Calculated properties

r²SCAN+rVV10 with HSE06 band edges run on chalcopyrite MgGeSb2, antisite Sb on the Ge sublattice (Sb_{Ge}), at the defect's most favorable μ limit finished: E_form (E_F at midgap) = 0.60 eV